## BaRu4B4 (P4_2/n, no. 86)
r²SCAN results
main component Vzz of the EFG tensor at Ba: 15.3 ×10²¹ V/m²
(Vxx − Vyy)/Vzz at the Ba site: 0.00
size of the Ba NMR quadrupolar coupling CQ: 87.2 MHz
highest ν_NQR(Ba): 43.6 MHz
main component Vzz of the EFG tensor at Ru: 7.94 ×10²¹ V/m²
(Vxx − Vyy)/Vzz at the Ru site: 0.80

## CuZn3 (Pmmn, no. 59)
r²SCAN results
main component Vzz of the EFG tensor at Cu: -0.21 ×10²¹ V/m²
(Vxx − Vyy)/Vzz at the Cu site: 0.43
size of the Cu NMR quadrupolar coupling CQ: 1.11 MHz
highest ν_NQR(Cu): 0.572 MHz

## KAu3SeS (P3m1, no. 156)
r²SCAN+rVV10 results
main component Vzz of the EFG tensor at S: 2.31 ×10²¹ V/m²
(Vxx − Vyy)/Vzz at the S site: 0.00
size of the S NMR quadrupolar coupling CQ: 3.87 MHz
highest ν_NQR(S): 1.94 MHz

## Ag2ZnSn (P4/mmm)
r²SCAN results
main component Vzz of the EFG tensor at Sn: 7.79 ×10²¹ V/m²
(Vxx − Vyy)/Vzz at the Sn site: 0.00

## MoO(PO4) (P4/n, no. 85)
r²SCAN+U+rVV10 results
main component Vzz of the EFG tensor at Mo: 20.4 ×10²¹ V/m²
(Vxx − Vyy)/Vzz at the Mo site: 0.00
size of the Mo NMR quadrupolar coupling CQ: 10.8 MHz
highest ν_NQR(Mo): 3.25 MHz
main component Vzz of the EFG tensor at P: 0.80 ×10²¹ V/m²
(Vxx − Vyy)/Vzz at the P site: 0.00

## sodium triborate (Pna2_1, no. 33)
r²SCAN results
main component Vzz of the EFG tensor at Na: -1.18 ×10²¹ V/m²
(Vxx − Vyy)/Vzz at the Na site: 0.76
size of the Na NMR quadrupolar coupling CQ: 2.97 MHz
highest ν_NQR(Na): 1.62 MHz

## BaAg2SnSe3S (P1, no. 1)
r²SCAN+rVV10 results
main component Vzz of the EFG tensor at S: 11.3 ×10²¹ V/m²
(Vxx − Vyy)/Vzz at the S site: 0.78
size of the S NMR quadrupolar coupling CQ: 18.9 MHz
highest ν_NQR(S): 10.4 MHz

## Sr2NiPoO6 (C2/m, no. 12)
r²SCAN+U results
main component Vzz of the EFG tensor at Sr: -4.19 ×10²¹ V/m²
(Vxx − Vyy)/Vzz at the Sr site: 0.51
size of the Sr NMR quadrupolar coupling CQ: 30.9 MHz
highest ν_NQR(Sr): 5.04 MHz
main component Vzz of the EFG tensor at Ni: 0.159 ×10²¹ V/m²
(Vxx − Vyy)/Vzz at the Ni site: 0.57

## Ca4RhP (P4/mmm, no. 123)
r²SCAN results
main component Vzz of the EFG tensor at Ca: -0.71 ×10²¹ V/m²
(Vxx − Vyy)/Vzz at the Ca site: 0.92
size of the Ca NMR quadrupolar coupling CQ: 0.699 MHz
highest ν_NQR(Ca): 0.136 MHz
main component Vzz of the EFG tensor at Rh: -0.61 ×10²¹ V/m²
(Vxx − Vyy)/Vzz at the Rh site: 0.00

## LaAgZn11 (C2/m, no. 12)
r²SCAN results
main component Vzz of the EFG tensor at La: 5.17 ×10²¹ V/m²
(Vxx − Vyy)/Vzz at the La site: 0.50
size of the La NMR quadrupolar coupling CQ: 25.7 MHz
highest ν_NQR(La): 5.37 MHz
main component Vzz of the EFG tensor at Ag: 1.37 ×10²¹ V/m²
(Vxx − Vyy)/Vzz at the Ag site: 0.74

## TaNbIn (I4mm, no. 107)
r²SCAN results
main component Vzz of the EFG tensor at Ta: 5.29 ×10²¹ V/m²
(Vxx − Vyy)/Vzz at the Ta site: 0.00
size of the Ta NMR quadrupolar coupling CQ: 406 MHz
highest ν_NQR(Ta): 86.9 MHz
main component Vzz of the EFG tensor at Nb: 2.17 ×10²¹ V/m²
(Vxx − Vyy)/Vzz at the Nb site: 0.00

## BaAg(CO3)2 (C2/c)
r²SCAN results
main component Vzz of the EFG tensor at Ag: -6.23 ×10²¹ V/m²
(Vxx − Vyy)/Vzz at the Ag site: 0.02
main component Vzz of the EFG tensor at Ba: -8.86 ×10²¹ V/m²
(Vxx − Vyy)/Vzz at the Ba site: 0.96
size of the Ba NMR quadrupolar coupling CQ: 50.6 MHz
highest ν_NQR(Ba): 28.9 MHz

## ScZr3N (Pm-3m)
r²SCAN results
main component Vzz of the EFG tensor at Sc: 0.00 ×10²¹ V/m²
main component Vzz of the EFG tensor at Zr: -15.1 ×10²¹ V/m²
(Vxx − Vyy)/Vzz at the Zr site: 0.00
size of the Zr NMR quadrupolar coupling CQ: 64.2 MHz
highest ν_NQR(Zr): 19.3 MHz
main component Vzz of the EFG tensor at N: 0.00 ×10²¹ V/m²

## Li4Zn(NH2)6 (C222_1, no. 20)
r²SCAN results
main component Vzz of the EFG tensor at Zn: -1.70 ×10²¹ V/m²
(Vxx − Vyy)/Vzz at the Zn site: 0.17
size of the Zn NMR quadrupolar coupling CQ: 5.02 MHz
highest ν_NQR(Zn): 1.50 MHz

## CsYTeSe (R3m, no. 160)
r²SCAN+rVV10 results
main component Vzz of the EFG tensor at Te: 1.67 ×10²¹ V/m²
(Vxx − Vyy)/Vzz at the Te site: 0.00
main component Vzz of the EFG tensor at Se: -0.85 ×10²¹ V/m²
(Vxx − Vyy)/Vzz at the Se site: 0.00

## LaRhHg (Cmcm, no. 63)
r²SCAN results
main component Vzz of the EFG tensor at La: -3.65 ×10²¹ V/m²
size of the La NMR quadrupolar coupling CQ: 18.2 MHz
main component Vzz of the EFG tensor at Rh: -11.3 ×10²¹ V/m²
(Vxx − Vyy)/Vzz at the Rh site: 0.79

## BaAg2In (R-3m, no. 166)
r²SCAN results
main component Vzz of the EFG tensor at Ba: -7.17 ×10²¹ V/m²
(Vxx − Vyy)/Vzz at the Ba site: 0.00
size of the Ba NMR quadrupolar coupling CQ: 40.9 MHz
highest ν_NQR(Ba): 20.5 MHz
main component Vzz of the EFG tensor at Ag: 12.3 ×10²¹ V/m²
(Vxx − Vyy)/Vzz at the Ag site: 0.00

## Fe3Al2Si (P6_3/mmc, no. 194)
r²SCAN results
main component Vzz of the EFG tensor at Si: -6.26 ×10²¹ V/m²
(Vxx − Vyy)/Vzz at the Si site: 0.00

## NiPSe (P2_13, no. 198)
r²SCAN results
main component Vzz of the EFG tensor at Se: 13.7 ×10²¹ V/m²
(Vxx − Vyy)/Vzz at the Se site: 0.00

## Ni6Rh2Pt (C2/m, no. 12)
r²SCAN results
main component Vzz of the EFG tensor at Rh: 2.00 ×10²¹ V/m²
(Vxx − Vyy)/Vzz at the Rh site: 0.05

## TiV3O8 (Cc, no. 9)
r²SCAN+U results
main component Vzz of the EFG tensor at Ti: 2.47 ×10²¹ V/m²
(Vxx − Vyy)/Vzz at the Ti site: 0.71
size of the Ti NMR quadrupolar coupling CQ: 14.8 MHz
highest ν_NQR(Ti): 3.00 MHz

## MgTi3Pt4 (Pmma, no. 51)
r²SCAN results
main component Vzz of the EFG tensor at Mg: -0.50 ×10²¹ V/m²
(Vxx − Vyy)/Vzz at the Mg site: 0.58
size of the Mg NMR quadrupolar coupling CQ: 2.41 MHz
highest ν_NQR(Mg): 0.684 MHz

## Ta2VPt3 (Pmma)
r²SCAN results
main component Vzz of the EFG tensor at Ta: 1.83 ×10²¹ V/m²
size of the Ta NMR quadrupolar coupling CQ: 140 MHz
highest ν_NQR(Ta): 29.9 MHz
main component Vzz of the EFG tensor at V: 1.76 ×10²¹ V/m²
(Vxx − Vyy)/Vzz at the V site: 0.90

## Ag4I2BrCl (I-42m, no. 121)
r²SCAN+rVV10 results
main component Vzz of the EFG tensor at Ag: 7.33 ×10²¹ V/m²
(Vxx − Vyy)/Vzz at the Ag site: 0.14
main component Vzz of the EFG tensor at I: -11.8 ×10²¹ V/m²
(Vxx − Vyy)/Vzz at the I site: 0.00
size of the I NMR quadrupolar coupling CQ: 196 MHz
highest ν_NQR(I): 58.7 MHz